r2SCAN predicts that PdCu2Al4 (space group I4/mmm) has a quadrupole coupling size (Cu) of 12.3 MHz, a highest NQR line (Cu) of 6.17 MHz, a field gradient Vzz (Al) of 2.25 ×10²¹ V/m², a field gradient's asymmetry (Al) of 0.43, a quadrupole coupling size (Al) of 7.96 MHz and a highest NQR line (Al) of 2.31 MHz. r2SCAN+rVV10 gives Mn1 Rb2 S4 Si1 (space group Fddd, no. 70) a quadrupole coupling size (S) of 16.0 MHz and a highest NQR line (S) of 8.35 MHz. r2SCAN+rVV10 gives Ba2 Mg1 Sb2 (space group Ibam, no. 72) a quadrupole coupling size (Mg) of 0.663 MHz, a highest NQR line (Mg) of 0.179 MHz, a field gradient Vzz (Sb) of -4.85 ×10²¹ V/m², a field gradient's asymmetry (Sb) of 0.88, a quadrupole coupling size (Sb) of 63.7 MHz and a highest NQR line (Sb) of 17.2 MHz. r2SCAN+U predicts that Br4 I2 K2 U1 (space group C2/m, no. 12) has a quadrupole coupling size (I) of 195 MHz, a highest NQR line (I) of 58.2 MHz, a field gradient Vzz (Br) of 6.76 ×10²¹ V/m², a field gradient's asymmetry (Br) of 0.16, a quadrupole coupling size (Br) of 50.5 MHz and a highest NQR line (Br) of 25.4 MHz. r2SCAN+U gives Cr1 O6 Ta1 Y1 (space group P-31c, no. 163) a quadrupole coupling size (O) of 2.22 MHz and a highest NQR line (O) of 0.656 MHz. r2SCAN predicts that N3 Na1 U1 Zn1 (space group P2_1/m, no. 11) has a quadrupole coupling size (Zn) of 37.8 MHz, a highest NQR line (Zn) of 11.2 MHz, a field gradient Vzz (U) of 69.3 ×10²¹ V/m² and a field gradient's asymmetry (U) of 0.55. r2SCAN gives Bi1 Ni2 Te1 (space group P-6m2, no. 187) a quadrupole coupling size (Bi) of 281 MHz and a highest NQR line (Bi) of 46.9 MHz. r2SCAN gives B1 Cu3 Ni3 Zn2 (space group P-62m, no. 189) a quadrupole coupling size (Cu) of 9.07 MHz, a highest NQR line (Cu) of 4.53 MHz, a field gradient Vzz (Zn) of 4.03 ×10²¹ V/m², a field gradient's asymmetry (Zn) of 0.00, a quadrupole coupling size (Zn) of 11.9 MHz and a highest NQR line (Zn) of 3.56 MHz. r2SCAN gives As2 Co1 Ti3 Zr3 (space group P-62m, no. 189) a quadrupole coupling size (Ti) of 10.9 MHz, a highest NQR line (Ti) of 2.14 MHz, a field gradient Vzz (Co) of 5.79 ×10²¹ V/m², a field gradient's asymmetry (Co) of 0.00, a quadrupole coupling size (Co) of 58.8 MHz and a highest NQR line (Co) of 12.6 MHz. r2SCAN+rVV10 predicts that Br2 Cl1 Ge1 Rb1 (space group P4/mmm, no. 123) has a quadrupole coupling size (Ge) of 5.41 MHz, a highest NQR line (Ge) of 0.902 MHz, a field gradient Vzz (Br) of 28.4 ×10²¹ V/m², a field gradient's asymmetry (Br) of 0.04, a quadrupole coupling size (Br) of 212 MHz and a highest NQR line (Br) of 106 MHz. r2SCAN predicts that In2 Pd1 Pt9 (space group P4/mmm, no. 123) has a quadrupole coupling size (In) of 14.6 MHz and a highest NQR line (In) of 2.44 MHz. r2SCAN+rVV10 predicts that Ba3 Ca1 Sr2 Te6 (space group C2/m, no. 12) has a quadrupole coupling size (Ca) of 0.268 MHz and a highest NQR line (Ca) of 0.057 MHz.